Calculated properties

crystal, space group, method, Curie Weiss temperature [K]
Rb3Tl3CrCl8, C2/m, r2SCAN+U+rVV10, -0.26
VCaCs₂Br₆, "R3̄m, rhombohedral", r2SCAN+U+rVV10, -5.0
CuHf₄Ge, "I422, tetragonal", r²SCAN, 19